r²SCAN run on Zr6RuPd [I4/mmm, No. 139], ruthenium-99 Mössbauer spectra finished: isomer shift (IS) at the Ru site relative to Ru metal = 0.12 mm/s, eQV_zz(Ru) = -0.54 mm/s, electric field gradient Vzz at Ru = -6.95 ×10²¹ V/m², EFG asymmetry parameter η at the Ru site = 0.00
r²SCAN+rVV10 run on C11H19Cl2NO3RuS2 [P-1, No. 2], ruthenium-99 Mössbauer spectra finished: isomer shift (IS) at the Ru site relative to Ru metal = -0.50 mm/s, eQV_zz(Ru) = 0.50 mm/s, electric field gradient Vzz at Ru = 6.42 ×10²¹ V/m², EFG asymmetry parameter η at the Ru site = 0.92
r²SCAN run on Mo6RuGa [Pm-3], 99Ru Mössbauer spectrum finished: isomer shift (IS) at the Ru site relative to Ru metal = 0.15 mm/s, eQV_zz(Ru) = 0.00 mm/s
r²SCAN+rVV10 run on RbKRuCl6 [P312, No. 149], ruthenium-99 Mössbauer spectra finished: isomer shift (IS) at the Ru site relative to Ru metal = -0.39 mm/s, eQV_zz(Ru) = 1.67 mm/s, electric field gradient Vzz at Ru = 21.6 ×10²¹ V/m², EFG asymmetry parameter η at the Ru site = 0.01
r²SCAN run on RuZn8 [I4/mmm], 99Ru Mössbauer spectrum finished: isomer shift (IS) at the Ru site relative to Ru metal = -0.66 mm/s, eQV_zz(Ru) = 0.47 mm/s, electric field gradient Vzz at Ru = 6.01 ×10²¹ V/m², EFG asymmetry parameter η at the Ru site = 0.00
r²SCAN run on FeRuRh2Ir4 [P4/mmm, No. 123], ruthenium-99 Mössbauer spectra finished: isomer shift (IS) at the Ru site relative to Ru metal = -0.15 mm/s, eQV_zz(Ru) = -0.06 mm/s, electric field gradient Vzz at Ru = -0.75 ×10²¹ V/m², EFG asymmetry parameter η at the Ru site = 0.41
r²SCAN+rVV10 run on RuOI2 [Immm, No. 71], ruthenium-99 Mössbauer spectra finished: isomer shift (IS) at the Ru site relative to Ru metal = -0.35 mm/s, eQV_zz(Ru) = -0.36 mm/s, electric field gradient Vzz at Ru = -4.69 ×10²¹ V/m², EFG asymmetry parameter η at the Ru site = 0.47
r²SCAN run on AgRuCl6 [R-3], 99Ru Mössbauer spectrum finished: isomer shift (IS) at the Ru site relative to Ru metal = -0.25 mm/s, eQV_zz(Ru) = 0.11 mm/s, electric field gradient Vzz at Ru = 1.41 ×10²¹ V/m², EFG asymmetry parameter η at the Ru site = 0.04
r²SCAN run on VFeRuGa [F-43m, No. 216], ruthenium-99 Mössbauer spectra finished: isomer shift (IS) at the Ru site relative to Ru metal = -0.19 mm/s, eQV_zz(Ru) = -0.02 mm/s, electric field gradient Vzz at Ru = -0.196 ×10²¹ V/m², EFG asymmetry parameter η at the Ru site = 0.00
r²SCAN run on Ba3CdRuO6 [R-3c, No. 167], ruthenium-99 Mössbauer spectra finished: isomer shift (IS) at the Ru site relative to Ru metal = -0.26 mm/s, eQV_zz(Ru) = 1.15 mm/s, electric field gradient Vzz at Ru = 14.8 ×10²¹ V/m², EFG asymmetry parameter η at the Ru site = 0.27
r²SCAN run on Ru2ZrIn [Fm-3m], 99Ru Mössbauer spectrum finished: isomer shift (IS) at the Ru site relative to Ru metal = -0.47 mm/s, eQV_zz(Ru) = 0.00 mm/s
r²SCAN+rVV10 run on LaRuSb2 [P4/nmm], 99Ru Mössbauer spectrum finished: isomer shift (IS) at the Ru site relative to Ru metal = -0.57 mm/s, eQV_zz(Ru) = 0.00 mm/s, electric field gradient Vzz at Ru = 0.053 ×10²¹ V/m², EFG asymmetry parameter η at the Ru site = 0.00
r²SCAN run on Ru2ZrAl [P4/mmm, No. 123], ruthenium-99 Mössbauer spectra finished: isomer shift (IS) at the Ru site relative to Ru metal = -0.29 mm/s, eQV_zz(Ru) = -0.53 mm/s, electric field gradient Vzz at Ru = -6.78 ×10²¹ V/m², EFG asymmetry parameter η at the Ru site = 0.22
r²SCAN run on YNiRuP2 [I-4m2, No. 119], ruthenium-99 Mössbauer spectra finished: isomer shift (IS) at the Ru site relative to Ru metal = -0.43 mm/s, eQV_zz(Ru) = -0.19 mm/s, electric field gradient Vzz at Ru = -2.51 ×10²¹ V/m², EFG asymmetry parameter η at the Ru site = 0.00
r²SCAN run on RuRhPt2 [R3m, No. 160], ruthenium-99 Mössbauer spectra finished: isomer shift (IS) at the Ru site relative to Ru metal = -0.10 mm/s, eQV_zz(Ru) = 0.17 mm/s, electric field gradient Vzz at Ru = 2.21 ×10²¹ V/m², EFG asymmetry parameter η at the Ru site = 0.00
r²SCAN run on TmRu4B4 [I41/acd, No. 142], ruthenium-99 Mössbauer spectra finished: isomer shift (IS) at the Ru site relative to Ru metal = -0.21 mm/s, eQV_zz(Ru) = -0.44 mm/s, electric field gradient Vzz at Ru = -5.73 ×10²¹ V/m², EFG asymmetry parameter η at the Ru site = 0.85